formula  symmetry  theory  plasma energy of the free electrons [eV]
monoclinic Ta3SeS8  P21/m  r2SCAN, from the optical spectrum  5.12